AgGeSeF (space group P4/nmm)
functional: GGA-PBEsol
conventional cell volume (Z = 2): 135.8 Å³
volume per atom: 16.97 Å³